DFT results

With r²SCAN+U, we obtain for MnZr₄(PO₄)₆ (R-3) a log moment slope with log volume of 0.00 and a hydrostatic bulk modulus of 96.3 GPa. With r2SCAN, we obtain for Y4FeAu (C2/c) a log moment slope with log volume of 0.84 and a hydrostatic bulk modulus of 45.4 GPa. With r2SCAN, we obtain for Cr₅Si₃B (P6₃/mcm) a log moment slope with log volume of 4.54 and a hydrostatic bulk modulus of 190 GPa. With r²SCAN+rVV10, we obtain for chromium titanium telluride (Cr₂TiTe₆) (C2/m) a log moment slope with log volume of 0.38 and a hydrostatic bulk modulus of 31.6 GPa. Calculations on the Sc-Mg-Ga compound Sc₅MgGa₃ (P6₃/mcm) with r2SCAN yield a log moment slope with log volume of 0.49 and a hydrostatic bulk modulus of 74.6 GPa. With r2SCAN, we obtain for the La-Mg compound La₅Mg₂ (C2/m) a log moment slope with log volume of 2.70 and a hydrostatic bulk modulus of 27.5 GPa. With r²SCAN+rVV10, we obtain for yttrium copper antimonide (Y₆CuSb₂) (P-62m) a log moment slope with log volume of 0.59 and a hydrostatic bulk modulus of 63.9 GPa. Calculations on the V-Co-Ir compound VCoIr (P6₃/mmc) with r2SCAN yield a log moment slope with log volume of 3.33 and a hydrostatic bulk modulus of 260 GPa. Calculations on the Ba-Mg-Zn compound Ba₂Mg₃Zn (R-3m) with r2SCAN yield a log moment slope with log volume of -3.88 and a hydrostatic bulk modulus of 24.2 GPa. Calculations on the Y-Co-Ga compound Y₂CoGa₂ (C2/m) with r2SCAN yield a log moment slope with log volume of 1.05 and a hydrostatic bulk modulus of 74.9 GPa. With r2SCAN, we obtain for Cu₂OF₂ (Ibam) a log moment slope with log volume of -0.01 and a hydrostatic bulk modulus of 93.1 GPa. With r2SCAN, we obtain for vanadium platinum boride (V₃PtB₄) (Pmmm) a log moment slope with log volume of 4.44 and a hydrostatic bulk modulus of 271 GPa. Calculations on CaRhSbO₆ (P-31c) with r2SCAN yield a log moment slope with log volume of 0.04 and a hydrostatic bulk modulus of 97.8 GPa. With r2SCAN, we obtain for the Y-Mg-Co compound Y₂MgCo₂ (Cmmm) a log moment slope with log volume of 0.87 and a hydrostatic bulk modulus of 56.6 GPa. With r2SCAN, we obtain for niobium iron silicide (Nb₄FeSi) (P4/mcc) a log moment slope with log volume of 2.56 and a hydrostatic bulk modulus of 187 GPa. With r2SCAN, we obtain for barium copper rhodium fluoride (BaCu₂RhF₈) (C2/m) a log moment slope with log volume of 0.04 and a hydrostatic bulk modulus of 30.8 GPa. With r2SCAN, we obtain for the W-Cr-Al compound W₂CrAl (Immm) a log moment slope with log volume of 2.97 and a hydrostatic bulk modulus of 215 GPa. Calculations on manganese iron cobalt antimonide (MnFeCoSb) (F-43m) with r2SCAN yield a log moment slope with log volume of 0.40 and a hydrostatic bulk modulus of 183 GPa. With r2SCAN, we obtain for the Zr-Fe compound Zr₅Fe₂ (C2/c) a log moment slope with log volume of 14.4 and a hydrostatic bulk modulus of 94.2 GPa. With r2SCAN, we obtain for the V-Fe compound V₇Fe (I4/mmm) a log moment slope with log volume of 11.1 and a hydrostatic bulk modulus of 156 GPa. With r²SCAN+U, we obtain for Ba2BiNiO6 (Fm-3m) a log moment slope with log volume of 2.04. Calculations on infinite-layer barium cuprate with r2SCAN yield a log moment slope with log volume of 0.09 and a hydrostatic bulk modulus of 111 GPa. In experiments on BaCuO2 (Im-3m), the bulk modulus is 114 GPa. With r2SCAN, we obtain for the Mn-Cu compound MnCu₃ (I4/mmm) a log moment slope with log volume of 0.28 and a hydrostatic bulk modulus of 141 GPa. Calculations on the Ru-Fe-Ga compound Ru₂FeGa (Fm-3m) with r2SCAN yield a log moment slope with log volume of 0.78 and a hydrostatic bulk modulus of 235 GPa. With r²SCAN+rVV10, we obtain for VMo₂Te₄Se₂ (P3m1) a log moment slope with log volume of 0.03 and a hydrostatic bulk modulus of 30.2 GPa. With r2SCAN, we obtain for erbium iron germanide (ErFe₄Ge₂) (Pnnm) (remark: 4f moments left out) a log moment slope with log volume of 0.79 and a hydrostatic bulk modulus of 123 GPa. Calculations on La2CoAuC (P4/mmm) with r2SCAN yield a log moment slope with log volume of 2.55 and a hydrostatic bulk modulus of 91.7 GPa. With r2SCAN, we obtain for CuVO₃F (P-1) a log moment slope with log volume of 0.01 and a hydrostatic bulk modulus of 94.0 GPa. With r2SCAN, we obtain for the V-Cr-Ni-Ir compound VCrNiIr (Pmmm) a log moment slope with log volume of 3.08 and a hydrostatic bulk modulus of 206 GPa. Calculations on copper iron sulfide (Cu₄FeS₄) (I-42m) with r2SCAN yield a log moment slope with log volume of 0.13 and a hydrostatic bulk modulus of 85.5 GPa.